First-principles data

| Formula | Symmetry | Functional | Bulk modulus [GPa] |
|---|---|---|---|
| Al2NP | Pmc21 | PET-OMat-S (machine-learned potential) | 120 |